DFT results

SCAN+rVV10 predicts that GdNi<sub>4</sub>In (space group F-43m) has a net moment per formula unit of 6.83 μB.